DFT results

r²SCAN+rVV10 run on YScS3 [R3c] finished: volume of the conventional unit cell (hexagonal axes) = 685.5 Å³, number of formula units Z = 6
PET-MAD-S 1.6 (machine-learned potential) run on orthorhombic Al3Nb2 [Cmcm] finished: cell volume V (20 atoms) = 325.9 Å³
DFT (PBEsol) run on tetragonal CuPt2Ti [P4/mmm] finished: unit cell volume (Z = 1) = 56.94 Å³
r2SCAN meta-GGA run on orthorhombic Pt3Zn3Rh2 [C222] finished: cell volume V = 227.8 Å³, number of atoms in the cell = 16, volume per atom = 14.24 Å³
r2SCAN meta-GGA run on monoclinic Mo3Zn2K2O12 [P21/c] finished: unit cell volume (Z = 4) = 1221 Å³
BLYP run on tetragonal CaNaRbH4 [I4mm] finished: unit-cell volume (Z = 2) = 276.1 Å³
r2SCAN meta-GGA run on rhombohedral Be3YP3 [R-3] finished: unit cell volume (hexagonal axes) = 683.8 Å³, number of formula units Z = 6
MS1 run on tetragonal BeMgSi2P4 [I-4] finished: unit-cell volume = 301.0 Å³, number of atoms in the cell = 16
vdW-DF-C09 run on orthorhombic Al4CuNi2Co [Pmmm] finished: unit cell volume = 96.68 Å³, number of formula units Z = 1
PET-OMat-S (machine-learned potential) run on Hf3SiO4 [Imm2] finished: cell volume V = 203.8 Å³, number of formula units Z = 2
DFT (PBEsol) run on tetragonal ZrTiSr2O6 [P4/mcc] finished: conventional cell volume = 254.9 Å³, number of atoms in the cell = 20
DFT (PBEsol) run on InGaN2 [P-4m2] finished: unit-cell volume = 54.32 Å³, number of formula units Z = 1
HSE06 hybrid DFT run on tetragonal Bi4Au4Ca [I4/m] finished: conventional cell volume (Z = 2) = 486.7 Å³
r2SCAN meta-GGA run on cubic sodium hydride [F-43m] finished: cell volume V (8 atoms) = 139.9 Å³, volume per atom = 17.49 Å³
r2SCAN meta-GGA run on orthorhombic Ru3VSc2 [Cmmm] finished: volume of the conventional unit cell (24 atoms) = 366.0 Å³
r2SCAN meta-GGA run on orthorhombic WTiC2 [Pnma] finished: cell volume V (16 atoms) = 170.9 Å³
PET-OMat-S (machine-learned potential) run on hexagonal GaNiZr [P63/mmc] finished: unit cell volume = 96.30 Å³, number of atoms in the cell = 6, volume per atom = 16.05 Å³
r²SCAN+rVV10 run on SnGeS4 [Pban] finished: volume of the conventional unit cell = 289.0 Å³, number of formula units Z = 2, volume per atom = 24.08 Å³
r2SCAN meta-GGA run on rhombohedral manganese carbodiimide [R-3m] finished: cell volume (hexagonal axes) = 136.6 Å³, number of atoms in the cell = 12
r²SCAN+rVV10 run on HfZrCSb [P63mc] finished: cell volume V = 140.5 Å³, number of atoms in the cell = 8
r2SCAN meta-GGA run on Mg2ZnCdTi2O8 [Imm2] finished: conventional cell volume = 314.7 Å³, number of formula units Z = 2
r²SCAN+rVV10 run on alpha-germanium selenide finished: cell volume = 190.0 Å³, number of atoms in the cell = 8
DFT (PBEsol) run on RuS2 [Pnnm] finished: volume of the conventional unit cell = 90.06 Å³, number of formula units Z = 2
PET-OMAD-S (machine-learned potential) run on hexagonal Ga3RuSr2 [P63/mmc] finished: unit cell volume = 251.2 Å³, number of formula units Z = 2